First-principles data

crystal & symmetry & functional & result \\
\hline
IrY$_4$Si$_3$ & Pmm2 & r2SCAN & elastic constant (C44) 52.5 GPa; elastic constant (C55) 45.9 GPa; elastic constant (C66) 76.6 GPa \\
Zn$_{11}$AuY & C2/m & r2SCAN & elastic constant (C46) 2.3 GPa \\
Sr2NiZn3 & Pmm2 & r2SCAN & elastic constant (C11) 50.8 GPa; elastic constant (C12) 30.4 GPa; elastic constant (C13) 29.7 GPa; elastic constant (C22) 78.7 GPa; elastic constant (C23) 43.5 GPa; elastic constant (C33) 75.8 GPa \\
Ho(CH3ON)2(HCO2)3 & C2 & r2SCAN & elastic constant (C44) 13.6 GPa; elastic constant (C55) 11.9 GPa; elastic constant (C66) 24.2 GPa; elastic constant (C15) 0.9 GPa; elastic constant (C25) -0.7 GPa; elastic constant (C35) -2.3 GPa \\
FePd7 & I4/mmm & r2SCAN & elastic constant (C11) 238 GPa; elastic constant (C12) 159 GPa; elastic constant (C13) 156 GPa; elastic constant (C33) 243 GPa; elastic constant (C44) 90.1 GPa; elastic constant (C66) 90.9 GPa \\
IrInScO$_6$ & P$\bar{3}$1c & r2SCAN & elastic constant (C11) 298 GPa; elastic constant (C12) 142 GPa; elastic constant (C13) 122 GPa; elastic constant (C33) 187 GPa; elastic constant (C44) 77.1 GPa; elastic constant (C15) -5.0 GPa \\
C26H28O2S4 & P-1 & r²SCAN+rVV10 & elastic constant (C45) 4.9 GPa; elastic constant (C46) -3.4 GPa; elastic constant (C56) -3.4 GPa \\
Al$_2$AgBa & Cmcm & r2SCAN & elastic constant (C44) 15.8 GPa; elastic constant (C55) 38.0 GPa; elastic constant (C66) 15.8 GPa \\
VMn$_2$S$_4$ & P$\bar{1}$ & r2SCAN & elastic constant (C11) 103 GPa; elastic constant (C12) 49.0 GPa; elastic constant (C13) 41.9 GPa; elastic constant (C22) 136 GPa; elastic constant (C23) 47.6 GPa; elastic constant (C33) 119 GPa \\
IrGe$_4$ & Ccce & r2SCAN & elastic constant (C44) 32.1 GPa; elastic constant (C55) 97.6 GPa; elastic constant (C66) 51.4 GPa \\
AuBaSbTe$_3$ & P2$_1$/m & r²SCAN+rVV10 & elastic constant (C46) 0.1 GPa \\
MnB$_4$ & Immm & r2SCAN & elastic constant (C44) 195 GPa; elastic constant (C55) 250 GPa; elastic constant (C66) 257 GPa \\
6H-ZnBa$_3$Sb$_2$O$_9$ & - & r2SCAN & elastic constant (C11) 192 GPa; elastic constant (C12) 85.1 GPa; elastic constant (C13) 61.9 GPa; elastic constant (C33) 235 GPa; elastic constant (C44) 29.7 GPa \\
manganite (MnO$_2$H) & - & r²SCAN+U & elastic constant (C44) 58.9 GPa; elastic constant (C55) 93.5 GPa; elastic constant (C66) 69.4 GPa; elastic constant (C15) 16.6 GPa; elastic constant (C25) 5.1 GPa; elastic constant (C35) 48.1 GPa \\
Ca$_2$Rb$_2$Si$_3$O$_9$ & Pc & r2SCAN & elastic constant (C11) 123 GPa; elastic constant (C12) 43.8 GPa; elastic constant (C13) 37.5 GPa; elastic constant (C22) 92.4 GPa; elastic constant (C23) 49.7 GPa; elastic constant (C33) 106 GPa \\
TaTi$_2$P$_2$ & P4/mbm & r2SCAN & elastic constant (C11) 298 GPa; elastic constant (C12) 89.6 GPa; elastic constant (C13) 128 GPa; elastic constant (C33) 268 GPa; elastic constant (C44) 109 GPa; elastic constant (C66) 103 GPa \\
Sn$_2$Sr$_6$NS & Fm$\bar{3}$m & r²SCAN+rVV10 & elastic constant (C11) 84.8 GPa; elastic constant (C12) 20.5 GPa; elastic constant (C44) 24.5 GPa \\
NiAu2F8 & C2 & r²SCAN+U+rVV10 & elastic constant (C11) 145 GPa; elastic constant (C12) 46.8 GPa; elastic constant (C13) 14.2 GPa; elastic constant (C22) 84.0 GPa; elastic constant (C23) 20.5 GPa; elastic constant (C33) 42.6 GPa \\
AlB2-type USi$_2$ & - & r2SCAN & elastic constant (C11) 192 GPa; elastic constant (C12) 107 GPa; elastic constant (C13) 50.3 GPa; elastic constant (C33) 155 GPa; elastic constant (C44) 89.7 GPa \\
CoSc$_2$Ge$_2$ & C2/m & r2SCAN & elastic constant (C46) 0.4 GPa \\
PdRu$_2$Ti$_3$ & P4/mmm & r2SCAN & elastic constant (C11) 338 GPa; elastic constant (C12) 117 GPa; elastic constant (C13) 179 GPa; elastic constant (C33) 218 GPa; elastic constant (C44) 77.5 GPa; elastic constant (C66) 70.3 GPa \\
CrP2O8 & C2/c & r2SCAN & elastic constant (C44) 23.8 GPa; elastic constant (C55) 42.0 GPa; elastic constant (C66) 42.4 GPa; elastic constant (C15) 17.3 GPa; elastic constant (C25) -23.8 GPa; elastic constant (C35) 37.0 GPa \\
Fe$_3$W$_2$Si & P6$_3$/mmc & r2SCAN & elastic constant (C11) 440 GPa; elastic constant (C12) 152 GPa; elastic constant (C13) 132 GPa; elastic constant (C33) 425 GPa; elastic constant (C44) 121 GPa \\
Ti$_4$C$_2$PS & P$\bar{6}$m2 & r2SCAN & elastic constant (C11) 346 GPa; elastic constant (C12) 97.8 GPa; elastic constant (C13) 117 GPa; elastic constant (C33) 382 GPa; elastic constant (C44) 173 GPa \\